DFT results

compound & space group & case & theory & result \\
\hline
MgSSe₂Zn₂ & I-4m2 & (100) surface plane, 4.0 Å thick film & GGA-PBEsol & VBM depth below vacuum 6.0 eV \\
Fe₃Sn₄V₃ & P4/mmm & - & r²SCAN & V/N 18 Å³ per atom \\
Fm-3m PbSe(100) on P-3m1 HfS2(0001) & - & - & r2SCAN+rVV10 with HSE06 band edges & VBO (film relative to the substrate) 1.69 eV \\
CoO₃Rb₂ & Cmce & at a temperature of 300 K & r2SCAN+U & a-axis phonon thermal conductivity κph 2.2 W/m·K; κ_lat (b axis) 1.2 W/m·K; κL along c 1.4 W/m·K \\